La$_2$Si$_3$O$_9$ in No. 176 | DFT (r2SCAN) | effective mass of holes in the a–b plane 8.1 m_0 | hole effective mass along the c axis 1.8 m_0